Simulation summary

Q: What does r2SCAN+D3(BJ) give for HfSn$_{2}$S$_{2}$Se$_{4}$ in Cm, #8?
A: The volume of the conventional unit cell (Z = 2) is 452.2 Å³.

Task: estimate the r2SCAN result for LiCaPdH$_{3}$ in P6$_{3}$/mmc, #194.
Answer: unit cell volume 141.8 Å³ and number of atoms in the cell 12

Task: estimate the PBEsol result for ScGaAl2N4 in Cm.
Answer: unit cell volume 187.6 Å³, number of formula units Z 2 and volume per atom 11.72 Å³

Task: estimate the PBEsol result for CuAgSn$_{6}$ in R$\bar{3}$, #148.
Answer: cell volume V (hexagonal axes) 574.3 Å³ and number of atoms in the cell 24

Q: What does r2SCAN give for chalcopyrite MgSiAs$_{2}$?
A: The unit cell volume is 374.2 Å³ and the number of atoms in the cell is 16.

Task: estimate the r2SCAN-L result for Ru$_{2}$Al$_{3}$ in I4/mmm, #139.
Answer: cell volume (10 atoms) 135.8 Å³

Task: estimate the MACE-MPA-0 (machine-learned potential) result for SnGeSi$_{2}$O$_{8}$ in C2, #5.
Answer: unit cell volume 402.1 Å³, number of atoms in the cell 24 and volume per atom 16.75 Å³

Task: estimate the r2SCAN result for Nb$_{2}$Cr$_{4}$Ge$_{3}$C$_{3}$ in C2/c, #15.
Answer: volume of the conventional unit cell (Z = 4) 595.2 Å³

Task: estimate the r2SCAN result for Ti$_{2}$InN in R$\bar{3}$m, #166.
Answer: unit cell volume (hexagonal axes) 172.1 Å³, number of formula units Z 3 and volume per atom 14.34 Å³

Task: estimate the r2SCAN result for KCu(SO$_{4}$)$_{2}$ in C2/m, #12.
Answer: unit cell volume (Z = 2) 323.5 Å³

Task: estimate the r2SCAN result for Tl$_{4}$Pb$_{3}$P$_{4}$S$_{15}$ in P1, #1.
Answer: conventional cell volume 726.4 Å³ and number of formula units Z 1

Q: What does PBEsol give for YCo2Ga2 in P4/nmm?
A: The cell volume V is 155.1 Å³ and the number of atoms in the cell is 10.

Task: estimate the PBE result for NdN in P6$_{3}$mc, #186.
Answer: cell volume V 80.92 Å³ and number of atoms in the cell 4

Q: What does r2SCAN give for La3Cu2Ge4 in C2/m?
A: The volume of the conventional unit cell (Z = 2) is 403.6 Å³.

Q: What does r2SCAN give for Rh$_{3}$B in P6$_{3}$22, #182?
A: The cell volume (8 atoms) is 100.0 Å³.

Q: What does r2SCAN give for Cr$_{2}$NbO$_{6}$ in P4$_{2}$/mnm, #136?
A: The cell volume V is 185.9 Å³, the number of formula units Z is 2 and the volume per atom is 10.33 Å³.

Q: What does r2SCAN+D3(BJ)-ATM give for Li3Ga in Fm-3m?
A: The unit cell volume (Z = 4) is 246.9 Å³.

Task: estimate the r2SCANh result for Ti3Sn12OsO32 in Fmmm.
Answer: cell volume V (Z = 4) 2225 Å³

Task: estimate the revTPSS result for A15 Cr$_{3}$Si.
Answer: conventional cell volume 88.66 Å³ and number of formula units Z 2

Q: What does PBE give for Ga$_{3}$Al$_{3}$As$_{5}$P in P3m1, #156?
A: The unit cell volume (12 atoms) is 277.9 Å³.

Q: What does r2SCAN+U give for MnF$_{3}$ in R3, #146?
A: The cell volume (hexagonal axes, 24 atoms) is 330.5 Å³ and the volume per atom is 13.77 Å³.

Q: What does r2SCAN give for WMo$_{2}$Cr in P4/mmm, #123?
A: The unit cell volume is 59.02 Å³ and the number of atoms in the cell is 4.

Task: estimate the PBEsol result for CsK$_{2}$TlCl$_{4}$ in P2/m, #10.
Answer: unit-cell volume (Z = 1) 266.0 Å³

Task: estimate the r2SCAN result for Co$_{2}$ZnAl$_{4}$ in I4/mmm, #139.
Answer: unit cell volume 192.1 Å³ and number of atoms in the cell 14

Q: What does r2SCAN give for ZnWN$_{2}$ in P6$_{3}$/mmc, #194?
A: The unit cell volume is 79.60 Å³ and the number of formula units Z is 2.

Task: estimate the PBE0 result for In$_{3}$Al$_{2}$GaAs$_{3}$Sb$_{3}$ in P31m, #157.
Answer: volume of the unit cell (Z = 1) 342.8 Å³

Task: estimate the WC result for PbB$_{2}$SeS$_{3}$ in C2, #5.
Answer: unit cell volume 271.2 Å³ and number of atoms in the cell 14

Task: estimate the r2SCAN0 result for MgSiF$_{6}$ in R$\bar{3}$, #148.
Answer: unit cell volume (hexagonal axes) 266.9 Å³ and number of formula units Z 3

Task: estimate the CHGNet 0.3.0+D3(BJ) (machine-learned potential) result for C$_{2}$N$_{2}$S in Pbca, #61 (remark: doubtful: it relaxed to a cell whose proportions differ from the given one's by over 8%).
Answer: volume of the conventional unit cell (Z = 8) 687.3 Å³

Q: What does r2SCAN give for Mg$_{2}$Pd$_{5}$Sb in Pbam, #55?
A: The cell volume V (16 atoms) is 255.0 Å³.

Task: estimate the optB88-vdW result for NaGaSSe in R3m.
Answer: unit cell volume (hexagonal axes, Z = 3) 303.2 Å³

Q: What does PBE+D3(BJ) give for Ge$_{4}$SSe$_{7}$ in C2, #5 (remark: doubtful: it relaxed to a cell whose proportions differ from the given one's by over 8%)?
A: The volume of the unit cell is 625.1 Å³ and the number of atoms in the cell is 24.